Computed values

[PET-OMat-S (machine-learned potential)] Nb3WO8 in #71: volume of the conventional unit cell = 296.6 Å³, number of formula units Z = 2